Calculated properties

Mo2O3 (P6_3/mcm) by r2SCAN+U => cell volume 123.5 Å³, number of formula units Z 2, volume per atom 12.35 Å³
Zr2CaSrO6 (I-42m) by HSE06 hybrid DFT => cell volume 269.7 Å³, number of formula units Z 2, volume per atom 13.48 Å³
Rb2NaCoH6 (P-3m1) by DFT-LDA => cell volume V 153.7 Å³, number of atoms in the cell 10
Cd3Nb (Pm-3m) by WC => unit cell volume (4 atoms) 76.03 Å³
Cr2O3F (P1) by r2SCAN+U => cell volume V (18 atoms) 177.8 Å³
Ga2Si2O7 (P2_1/c) by DFT (PBEsol) => unit cell volume 242.1 Å³, number of formula units Z 2
Ti2CO2 (I-4m2) by MACE-MPA-0+D3(BJ) (machine-learned potential) (remark: doubtful: it relaxed to a cell whose proportions differ from the given one's by over 8%) => cell volume V 118.6 Å³, number of formula units Z 2
Hf4N4At3Br (Fmm2) by HSE06+D3(BJ) => volume of the conventional unit cell (48 atoms) 1113 Å³
ZrTi2N (C2/m) by r2SCAN meta-GGA => volume of the conventional unit cell (16 atoms) 242.1 Å³
YGeS (P4/nmm) by MACE-MPA-0 (machine-learned potential) => unit cell volume 125.7 Å³, number of formula units Z 2
InPbTe (R-3m) by DFT-LDA => unit cell volume (hexagonal axes) 651.9 Å³, number of formula units Z 6
Mg5Hg3S7Se (P3m1) by DFT (PBEsol) => volume of the unit cell (16 atoms) 384.8 Å³